When Pb2P2Se6 in P2_1/c is calculated with r2SCAN+rVV10, the NN P–Se separation is 2.19 Å and the NN Pb–Se separation is 3.10 Å.